Compound  Symmetry  Theory  Remark  Magnetic moment [μB/formula unit]
SnNiRe  P-43m  PBEsol  -  0.19
LiP (lithium monophosphide)  P2_1/c  r²SCAN  -  0.00
wurtzite-derived β-copper gallium oxide  -  r²SCAN  -  0.00
TlAgLa2  P4/mmm  r²SCAN  -  0.66
K2Cu3O6  C2/m  r²SCAN  -  1.00
CdRuZr2  P4/mmm  r²SCAN  -  0.00
InPd4LiSi  P4/mmm  PBEsol  -  0.00
AlBe3CuO5  P6_3mc  r²SCAN  -  0.00
RhCoCa2O6  P-1  r²SCAN  -  2.0
AlB2-type chromium diboride  -  LDA (VWN)  other calculations of this phase find no net moment  0.78
NaCl-type scandium monoselenide  -  r²SCAN  -  0.00
BaNaHO  P4/mmm  r²SCAN  -  0.00
Fe4Pd3Ni  I4/mmm  LDA (VWN)  -  12.84
SiB  P6_3/mmc  r²SCAN  -  0.00
LiCoVO4 (lithium cobalt vanadate)  C2/c  r2SCAN+U  -  3.00
Ni5Pt4Mn  P4/m  optB88-vdW  another spin order may be lower  6.79